First-principles data

AlBN$_2$ (Pm) / rev-vdW-DF2 / lowest zone-center optical phonon frequency (negative if imaginary) 273.5 1/cm
Zr$_3$SnH (Pm$\bar{3}$m) / HSE06 / lowest zone-center optical phonon frequency (negative if imaginary) 146.0 1/cm
CrB-type VB, (100) biaxial strain, ε = +2.4% / PBEsol / lowest zone-center optical phonon frequency (negative if imaginary) 277.9 1/cm
Co3Al2Ge2 (Immm), -1% biaxial strain in the (100) plane / CHGNet 0.3.0 (machine-learned potential) / lowest zone-center optical phonon frequency (negative if imaginary) 76.72 1/cm
Ti$_2$PdSi$_2$ (Immm) / HSE03 / lowest zone-center optical phonon frequency (negative if imaginary) 146.0 1/cm
V$_2$Sn (I4/mmm), (100) biaxial strain, ε = -2% / r2SCAN / lowest zone-center optical phonon frequency (negative if imaginary) 188.9 1/cm
IrPdCuGa (F$\bar{4}$3m), external pressure of 5 GPa / PET-OMat-S (machine-learned potential) / lowest zone-center optical phonon frequency (negative if imaginary) 150.4 1/cm
TaVIr$_6$Al$_4$ (I4/mmm), +1.2% axial strain in the [001] direction / PBEsol / lowest zone-center optical phonon frequency (negative if imaginary) 87.58 1/cm
InGa3Al2P6 (P3m1) / r2SCAN / lowest zone-center optical phonon frequency (negative if imaginary) 45.75 1/cm / average electronic part of the relative permittivity 8.603 / direction-averaged n(0) 2.933
LiCo2Si (Fm-3m) / r2SCAN / lowest zone-center optical phonon frequency (negative if imaginary) 273.3 1/cm
Sr2Pd3Ge (R-3m) / HSEsol / lowest zone-center optical phonon frequency (negative if imaginary) 82.37 1/cm
Ga$_2$AlBP$_4$ (P3m1) / r2SCAN / lowest zone-center optical phonon frequency (negative if imaginary) 73.96 1/cm
2H-WSe$_2$ / GFN1-xTB (tight binding) / lowest zone-center optical phonon frequency (negative if imaginary) 23.78 1/cm
In$_2$Al$_3$P$_2$Sb$_3$ (R3m), external pressure of 0.5 GPa / r2SCAN / lowest zone-center optical phonon frequency (negative if imaginary) 30.96 1/cm
Zn$_3$HgSn$_8$ (Pm$\bar{3}$m) / PBEsol / lowest zone-center optical phonon frequency (negative if imaginary) 37.84 1/cm
YCo$_2$Ge$_2$ (I4/mmm) / PBEsol / lowest zone-center optical phonon frequency (negative if imaginary) 145.0 1/cm